{"formula": "Y4AsSe3", "sg": "I4/mmm", "xc": "r2SCAN", "modulus of rigidity [GPa]": 45.2, "tensile modulus [GPa]": 115, "Poisson's coefficient ν": 0.27, "theoretical density [g/cm^3]": 5.75, "K [GPa]": 82.5, "universal elastic anisotropy index": 1.7}
{"formula": "erbium nickel silicide (Er3Ni6Si2)", "sg": "Im-3m", "xc": "r2SCAN", "modulus of rigidity [GPa]": 78.5, "tensile modulus [GPa]": 197, "Poisson's coefficient ν": 0.26, "theoretical density [g/cm^3]": 9.34, "K [GPa]": 135, "universal elastic anisotropy index": 0.22}
{"formula": "iron cobalt germanide (FeCo2Ge4)", "sg": "C2/m", "xc": "r2SCAN", "modulus of rigidity [GPa]": 82.7, "tensile modulus [GPa]": 203, "Poisson's coefficient ν": 0.23, "theoretical density [g/cm^3]": 7.61, "K [GPa]": 125, "universal elastic anisotropy index": 0.42}
{"formula": "iron aluminum silicide (Fe14AlSi)", "sg": "P4/mmm", "xc": "r2SCAN", "modulus of rigidity [GPa]": 68.5, "tensile modulus [GPa]": 181, "Poisson's coefficient ν": 0.32, "theoretical density [g/cm^3]": 7.41, "K [GPa]": 171, "universal elastic anisotropy index": 2.0}